DFT results

r2SCAN+rVV10 run on NbSnO3F [Pna21] finished: net moment per formula unit = 0.00 μB
DFT-LDA run on Ta2CoMnCa4O12 [P-1] (remark: another spin order may be lower) finished: net moment = 6.28 μB/formula unit
r2SCAN meta-GGA run on Sc9Zr4Al11 [Cmmm] finished: total spin moment = 0.70 μB per formula unit
r2SCAN meta-GGA run on YScNi2Si4 [Pmma] finished: net magnetic moment per formula unit = 0.00 μB